| compound | symmetry | method | result |
|---|---|---|---|
| Mn4Co3Al | Immm | DFT-PBEsol | electronic DOS in a window of about ±0.2 eV centered on the Fermi energy 1.438 states/eV per atom; spin polarisation in the vicinity of the Fermi level -9.31 %; largest local magnetic moment (spin contribution) 1.689 μ_B |
| tetragonal Nb₂NiO₆ | P-42₁m, No. 113 | N12 | total magnetic moment per atom 0.22 μ_B/atom |